DFT results

Ag2TiSe3 (space group #12) by r2SCAN -> high-frequency dielectric constant ε∞ (r2SCAN) 13.42
Ba(AsF6)2 (space group Pm-3m) by r2SCAN -> energy above hull (E_hull) 57 meV/atom, E_coh 3.90 eV per atom, theoretical density 3.32 g/cc
amorphous La2Si2O7, O vacancy by HSE06 (remark: this method failed its lab check; a learned potential made the glass) -> standard deviation of the thermodynamic transition level ε(+2/+1) with respect to the VBM, over sites 0.39 eV, standard deviation of the thermodynamic transition level ε(+1/0) with respect to the VBM, over sites 0.63 eV, standard deviation of the thermodynamic transition level ε(0/-1) with respect to the VBM, over sites 0.29 eV, standard deviation of the thermodynamic transition level ε(-1/-2) with respect to the VBM, over sites 0.37 eV, standard deviation of the thermodynamic transition level ε(+2/0) with respect to the VBM, over sites 0.45 eV, standard deviation of the thermodynamic transition level ε(0/-2) with respect to the VBM, over sites 0.20 eV
CsZnUTe3 (space group Cmcm) by r2SCAN+rVV10 -> a-axis hole effective mass 0.56 m_0, c-axis hole effective mass 8.3 m_0
Cr2RuIr5 (space group #38) by r2SCAN -> ρλ figure of merit along the worst transport axis 8.50 ×10⁻¹⁶ Ω m², transport spin polarization Pt 36 %
BiCo4O8 (space group #12) by r2SCAN+U -> number of electrons in occupied 2p states per O atom 4.9, mean energy of the filled oxygen 2p states measured from the valence band edge -3.78 eV
Ba4SrO5 (space group #87) by r2SCAN -> principal component of the electric field gradient at the barium site 5.01 ×10²¹ V/m², asymmetry parameter of the electric field gradient at Ba 0.34, magnitude of e²qQ/h at the Ba site 28.6 MHz, max. NQR freq. (Ba) 14.6 MHz, principal component of the electric field gradient at the strontium site 4.51 ×10²¹ V/m², asymmetry parameter of the electric field gradient at Sr 0.00
AgBO2 (space group I-42d) by PET-MAD-S 1.6 (machine-learned potential) -> frequency of the lowest Γ-point optical mode (negative values denote imaginary frequencies) 106.6 cm-1, lattice thermal conductivity at 300 K, averaged over x, y and z 7.322 W/mK, lattice contribution to the thermal conductivity normal to the c axis at 300 K 7.551 W/mK, lattice contribution to the c-axis thermal conductivity at 300 K 6.865 W/mK, κl,avg (300 K, no isotope scattering) 7.417 W/mK